According to r2SCAN with HSE06 band edges, a molybdenum monovacancy (V_Mo) in Mo2InBi3O12 (C2/c, no. 15) (remark: further charges may be stable) has a transition level above valence band (+1/-1) of 1.61 eV, a transition level below conduction band (+1/-1) of 2.34 eV, a transition level above valence band (-1/-2) of 1.79 eV, a transition level below conduction band (-1/-2) of 2.17 eV, a transition level above valence band (-2/-6) of 2.25 eV and a transition level below conduction band (-2/-6) of 1.71 eV.
According to HSE06 hybrid DFT, Mg on Sc's site in ScAl3C3 (P63/mmc) has a transition level above valence band (0/-1) of 0.00 eV and a transition level below conduction band (0/-1) of 0.74 eV.
At the r2SCAN+rVV10 with HSE06 band edges level, Mg on Sc's site in ScInS3 (Cmc21) shows a transition level above valence band (+1/0) of 0.06 eV, a transition level below conduction band (+1/0) of 2.61 eV, a transition level above valence band (0/-1) of 0.24 eV and a transition level below conduction band (0/-1) of 2.43 eV.
At the HSE06 hybrid DFT level, In on Cd's site in Ag2CdSiTe2Se2 (C2) (remark: further charges may be stable) shows a transition level above valence band (+1/-1) of 1.24 eV and a transition level below conduction band (+1/-1) of 0.09 eV.
At the r2SCAN with HSE06 band edges level, interstitial gallium (Ga_i) in calcium selenogallate (Fddd, no. 70) (remark: further charges may be stable) shows a transition level above valence band (+3/+1) of 0.35 eV and a transition level below conduction band (+3/+1) of 2.68 eV.
According to HSE06 hybrid DFT, Ti on Ta's site in Ta2PdS6 (C2/m) has a transition level above valence band (0/-1) of 0.01 eV and a transition level below conduction band (0/-1) of 0.29 eV.
According to r2SCAN+rVV10 with HSE06 band edges, interstitial tellurium (Te_i) in AgCaSbTe3 (P21/m, no. 11) has a transition level above valence band (+2/+1) of 0.52 eV, a transition level below conduction band (+2/+1) of 0.70 eV, a transition level above valence band (+1/0) of 0.55 eV, a transition level below conduction band (+1/0) of 0.67 eV, a transition level above valence band (0/-2) of 0.88 eV and a transition level below conduction band (0/-2) of 0.34 eV.
According to PBE0, an oxygen–hydrogen defect pair (O_N–H_i) in sinoite (disilicon dinitride oxide) (remark: the host may rearrange around O_N–H_i(-2)) has a transition level above valence band (0/-2) of 6.15 eV.
According to r2SCAN with HSE06 band edges, an indium-for-carbon substitution (In_C) in 4H-carborundum (P63mc, no. 186) (site 2b at 1/3 2/3 0.44) (remark: further charges may be stable) has a transition level above valence band (+3/+2) of 0.57 eV, a transition level below conduction band (+3/+2) of 2.57 eV, a transition level above valence band (+2/+1) of 1.16 eV, a transition level below conduction band (+2/+1) of 1.98 eV, a transition level above valence band (+1/0) of 1.79 eV and a transition level below conduction band (+1/0) of 1.35 eV.
According to DD-RSH-CAM, interstitial Sn in CaSnO3 (R-3) (remark: further charges may be stable) has a transition level above valence band (+4/+2) of 4.12 eV, a transition level below conduction band (+4/+2) of 2.20 eV, a transition level above valence band (+2/0) of 4.84 eV and a transition level below conduction band (+2/0) of 1.48 eV.
At the HSE06 hybrid DFT level, interstitial tin (Sn_i) in SnBaS3 (Pnma, no. 62) (remark: further charges may be stable) shows a transition level above valence band (+4/+2) of 0.50 eV, a transition level below conduction band (+4/+2) of 1.18 eV, a transition level above valence band (+2/0) of 0.98 eV and a transition level below conduction band (+2/0) of 0.71 eV.
According to HSE06 hybrid DFT, Mo on Lu's site in Na2LuMoO4(PO4) (Ibca) has a transition level above valence band (+3/+2) of 1.24 eV, a transition level below conduction band (+3/+2) of 4.47 eV, a transition level above valence band (+2/+1) of 2.18 eV, a transition level below conduction band (+2/+1) of 3.53 eV, a transition level above valence band (+1/0) of 3.62 eV and a transition level below conduction band (+1/0) of 2.09 eV.
At the r2SCAN+rVV10 with HSE06 band edges level, O on As's site in BaCaMgAsP (Cmc21) (remark: further charges may be stable) shows a transition level above valence band (+1/0) of 1.29 eV and a transition level below conduction band (+1/0) of 0.02 eV.
According to HSE06 hybrid DFT, a strontium–titanium defect pair (Sr_Hf–Ti_Hf) in baddeleyite-type hafnium dioxide (remark: the host may rearrange around Sr_Hf–Ti_Hf(0)) has a transition level above valence band (0/-2) of 1.39 eV and a transition level below conduction band (0/-2) of 4.30 eV.
According to r2SCAN with HSE06 band edges, interstitial hydrogen (H_i) in ordered Ga0.5Al0.5N (Pmc21, no. 26) has a transition level above valence band (+1/-1) of 3.05 eV and a transition level below conduction band (+1/-1) of 1.33 eV.
According to DD-RSH-CAM, a phosphorus-for-silicon substitution (P_Si) in Mg2SiSe4 (Pnma, no. 62) has a transition level above valence band (+1/-1) of 2.16 eV, a transition level below conduction band (+1/-1) of 1.41 eV, a transition level above valence band (-1/-3) of 3.12 eV and a transition level below conduction band (-1/-3) of 0.45 eV.
At the HSE06 hybrid DFT level, a gallium-for-germanium substitution (Ga_Ge) in GST-124 (R3m, no. 160) shows a transition level above valence band (0/-1) of 0.00 eV and a transition level below conduction band (0/-1) of 0.40 eV.
At the DD-RSH-CAM level, a silicon antisite on the beryllium site (Si_Be) in ordered BeSn0.5Si0.5As2 (I-4, no. 82) (site 2a at 0 0 0) (remark: further charges may be stable) shows a transition level above valence band (+2/+1) of 1.22 eV, a transition level below conduction band (+2/+1) of 0.12 eV, a transition level above valence band (+1/0) of 1.31 eV and a transition level below conduction band (+1/0) of 0.03 eV.
According to HSE06 hybrid DFT, N on O's site in anhydrite (CaSO4) (Cmcm) (site 8g at 0.17 0.51 0.25) (remark: further charges may be stable) has a transition level above valence band (0/-1) of 3.09 eV and a transition level below conduction band (0/-1) of 5.00 eV.
At the HSE06 hybrid DFT level, Ge on Al's site in amorphous Zr2Al2O7 (mean over sites) (remark: this method failed its lab check; a learned potential made the glass) shows a transition level above valence band (+1/0) of 4.62 eV, a transition level below conduction band (+1/0) of 0.65 eV, a transition level above valence band (0/-1) of 3.19 eV, a transition level below conduction band (0/-1) of 2.08 eV, a transition level above valence band (+1/-1) of 3.91 eV and a transition level below conduction band (+1/-1) of 1.36 eV.
At the PBE0 level, an arsenic–nitrogen defect pair (As_Si–N_O) in quartz (silicon dioxide) (P3221, no. 154) (remark: the host may rearrange around As_Si–N_O(-2)) shows a transition level above valence band (0/-2) of 6.38 eV.
According to HSE06 hybrid DFT, a fluorine monovacancy (V_F) in GaSr2BaO4F (I4/mcm, no. 140) has a transition level above valence band (+1/0) of 3.64 eV, a transition level below conduction band (+1/0) of 2.09 eV, a transition level above valence band (0/-1) of 5.01 eV and a transition level below conduction band (0/-1) of 0.73 eV.
According to r2SCAN with HSE06 band edges, an oxygen monovacancy (V_O) in Hf3Lu4O12 (P-1, no. 2) (site 2i at 0.17 0.43 0.57) (remark: further charges may be stable) has a transition level above valence band (+2/+1) of 3.80 eV, a transition level below conduction band (+2/+1) of 2.40 eV, a transition level above valence band (+1/0) of 4.14 eV and a transition level below conduction band (+1/0) of 2.06 eV.
At the HSE06 hybrid DFT level, a tungsten-for-indium substitution (W_In) in IGZO (R3m, no. 160) (remark: further charges may be stable) shows a transition level above valence band (+3/+2) of 1.73 eV, a transition level below conduction band (+3/+2) of 1.30 eV, a transition level above valence band (+2/+1) of 2.49 eV and a transition level below conduction band (+2/+1) of 0.54 eV.